Simulation summary

- Ca4 Cd1 O5 (space group I4/m): G0W0 from r2SCAN G_0W_0 lifetime τe at E − E_CBM = 15 eV 1.08 fs